intermetallic Ra3Au2 (space group P4/mbm)
functional: PBEsol with the coupling to phonons
Sommerfeld coefficient γ: 4.76 mJ/(mol K²)

thorium bismuth antimonide (ThBiSb) (space group I4/mmm)
functional: PBEsol with the coupling to phonons
Sommerfeld coefficient γ: 2.97 mJ/(mol K²)

intermetallic Mo2CuBe3 (space group P63/mmc)
functional: PBEsol with the coupling to phonons
Sommerfeld coefficient γ: 4.91 mJ/(mol K²)

Y2AsI2 (space group P-3m1)
functional: PBEsol with the coupling to phonons
Sommerfeld coefficient γ: 3.97 mJ/(mol K²)

barium copper sulfide (BaCuS4) (space group P4/m)
functional: PBEsol with the coupling to phonons
Sommerfeld coefficient γ: 3.58 mJ/(mol K²)

intermetallic PdIn (space group Pm-3m)
functional: PBEsol with the coupling to phonons
Sommerfeld coefficient γ: 2.45 mJ/(mol K²)

calcium ruthenium boride (CaRuB) (space group P4/nmm)
functional: PBEsol with the coupling to phonons
Sommerfeld coefficient γ: 5.70 mJ/(mol K²)

Ac2IrTl4In4 (space group P4/mmm)
functional: PBEsol with the coupling to phonons
Sommerfeld coefficient γ: 13.74 mJ/(mol K²)